crystal	symmetry	system	functional	result	experiment
Mg2 Pt5 Zn3	Pmmm, No. 47	-	DFT-r2SCAN	enthalpy of formation -0.74 eV/atom	-
Nb2TeSI2	Imm2	gap: G0W0, wavelength: 1064, thickness: 500	r2SCAN+rVV10 with independent particles and G0W0's gap, at long wavelengths	n(0) (IPA) 3.42; Δn(ω→0) in the IPA 0.059	-
Cr1 O3	Ama2, No. 40	-	DFT-HSE06	calculated energy band gap 3.41 eV	optical gap = 2.0 eV (crystalline)
Ag1 Lu1 Te2	P-4n2, No. 118	-	DFT-r2SCAN	enthalpy of formation -0.97 eV/atom	-
HgKr3	P63/mmc	-	DFT-HSE06	calculated energy band gap 5.43 eV	-
Bi1 C2 K1 O6	C2/c, No. 15	-	an optimally tuned hybrid (PBE-based)	tuned short-range Hartree–Fock exchange fraction 31.7 %; spread of the Wannier function used for tuning 1.83 Å²	-
B2 Ta1 W1	Amm2, No. 38	-	phonons alone in PBEsol, at 300 K	electron mean free path λ (300 K) 8.0 nm	-
α-GeSe	Pnma	sheet, 1 layer	rev-vdW-DF2	cleavage energy E_cl 0.48 J/m2	-
As1 Ge1	P6_3mc, No. 186	-	r2SCAN+D4	enthalpy of formation 0.05 eV/atom	-
Al1 In1 N2	P3m1, No. 156	-1.2% biaxial strain in the (10-10) plane	HSE06@PBE	calculated E_g (direct) 2.099 eV	Al0.5In0.5N (alloy, wurtzite, P63mc): optical gap = 2.56 eV (film, sputtered on sapphire, degenerate n-type 10^20-10^21 cm-3, Burstein-Moss shifted)
La1 Pd2 Si2	I4/mmm, No. 139	-	DFT-PBEsol	enthalpy of formation -0.98 eV/atom	-
KSnAs	P63mc	-	DD-RSH-CAM with spin-orbit coupling	calculated energy by which the lowest direct gap exceeds the band gap with the DD-RSH-CAM functional 0.03 eV	-